With DFT-PBE, we obtain for tetragonal AlCuCoPt (space group P4mm) a unit-cell volume (Z = 1) of 51.81 Å³ and a volume per atom of 12.95 Å³.